Task: estimate the PBEsol result for ordered Mg0.25Cd0.75Te [P-43m].
Answer: cell volume V (8 atoms) 272.0 Å³

Task: estimate the bond-order (force field) result for ordered CdSe0.5Te0.5 [P3m1].
Answer: cell volume V (4 atoms) 122.7 Å³

Q: What does MACE-MPA-0 (machine-learned potential) give for 9R-BaMnO3 (remark: not the ground state)?
A: The unit cell volume (hexagonal axes) is 619.5 Å³ and the number of atoms in the cell is 45.

Task: estimate the r2SCAN result for Sr4YbF10 [I4/mmm].
Answer: cell volume V 473.1 Å³ and number of formula units Z 2

Task: estimate the PBE result for NaCsClI [P4/mmm].
Answer: unit-cell volume 181.7 Å³ and number of formula units Z 1

Task: estimate the OFR2 result for Ba2Mg3Al [R-3m].
Answer: unit cell volume (hexagonal axes, Z = 3) 547.6 Å³

Q: What does PET-OMat-S (machine-learned potential) give for AlZr3Ti2 [P4/mmm]?
A: The cell volume is 120.4 Å³ and the number of atoms in the cell is 6.

Task: estimate the MACE-MPA-0 (machine-learned potential) result for Zr2NiP [P2_1/m].
Answer: volume of the unit cell (8 atoms) 133.0 Å³

Q: What does r2SCAN+rVV10 give for BaSrZrS4 [I4mm]?
A: The cell volume is 375.9 Å³, the number of atoms in the cell is 14 and the volume per atom is 26.85 Å³.

Q: What does PBE0-1/3+SOC give for YVSe4 [I41/a]?
A: The unit cell volume (Z = 4) is 595.3 Å³.

Q: What does r2SCAN+rVV10 give for CaCd2P2 [P-3m1]?
A: The unit cell volume is 110.5 Å³ and the number of formula units Z is 1.

Q: What does PBEsol give for KScSe2 [P3m1]?
A: The unit cell volume is 110.7 Å³, the number of atoms in the cell is 4 and the volume per atom is 27.67 Å³.

Task: estimate the r2SCAN result for AlIn3N4 [P6_3mc].
Answer: unit cell volume 226.2 Å³, number of formula units Z 2 and volume per atom 14.14 Å³

Task: estimate the EAM (force field) result for fluorite-type PtAl2 [Fm-3m].
Answer: volume of the conventional unit cell (Z = 4) 202.7 Å³

Q: What does r2SCAN give for Ba2PtAuIn4 [Amm2]?
A: The conventional cell volume (16 atoms) is 447.8 Å³.

Q: What does r2SCAN give for Mg2Ag6Al [P4_2/mnm]?
A: The unit cell volume is 308.0 Å³ and the number of formula units Z is 2.

Task: estimate the PBE0 result for body-centered tetragonal In.
Answer: unit cell volume 52.96 Å³ and number of atoms in the cell 2

Task: estimate the optB88-vdW result for MgHfTe2 [P6_3/mmc].
Answer: unit-cell volume (8 atoms) 204.5 Å³

Q: What does r2SCAN give for Y2Ni6B [Fm-3m]?
A: The cell volume is 469.4 Å³ and the number of formula units Z is 4.

Task: estimate the PBEsol result for Rb3LaI6 [C2/m].
Answer: volume of the conventional unit cell (20 atoms) 1017 Å³

Task: estimate the SG4 result for Pt2CuZn5 [I4/mmm].
Answer: unit cell volume (Z = 2) 216.8 Å³

Q: What does r2SCAN give for Cs4Ag2VPS8 [P1]?
A: The unit-cell volume is 510.7 Å³ and the number of formula units Z is 1.

Q: What does MACE-MPA-0 (machine-learned potential) give for Pb2LaTaO6 [C2/m]?
A: The unit cell volume (20 atoms) is 316.7 Å³.

Q: What does PBE give for B20 CoSi [P2_13]?
A: The conventional cell volume is 87.63 Å³, the number of formula units Z is 4 and the volume per atom is 10.95 Å³.

Task: estimate the HSE06 result for Pb5Ge3O11 [P3].
Answer: volume of the conventional unit cell 1009 Å³ and number of atoms in the cell 57

Q: What does r2SCAN give for W2Mn2Al11 [P-1]?
A: The unit cell volume is 222.0 Å³, the number of formula units Z is 1 and the volume per atom is 14.80 Å³.

Task: estimate the vdW-DF3-opt2 result for rock-salt RbCl [Fm-3m].
Answer: cell volume V 279.0 Å³, number of formula units Z 4 and volume per atom 34.88 Å³

Task: estimate the PBEsol result for HfTiCr6C4N4 [P-1] (remark: doubtful: it relaxed to a cell whose proportions differ from the given one's by over 8%).
Answer: unit cell volume 140.2 Å³, number of formula units Z 1 and volume per atom 8.760 Å³

Task: estimate the r2SCAN+rVV10 result for HfNb12Se25 [Pm].
Answer: conventional cell volume (76 atoms) 2009 Å³ and volume per atom 26.44 Å³

Q: What does SevenNet-l3i5 (machine-learned potential) give for Y2CoCrO6 [R-3]?
A: The volume of the unit cell (hexagonal axes) is 342.2 Å³ and the number of atoms in the cell is 30.

Q: What does PBEsol give for BaH2 [Pnma]?
A: The unit-cell volume is 211.4 Å³, the number of formula units Z is 4 and the volume per atom is 17.62 Å³.

Q: What does rVV10 give for TaO2 [P-3m1]?
A: The unit cell volume (Z = 1) is 38.49 Å³ and the volume per atom is 12.83 Å³.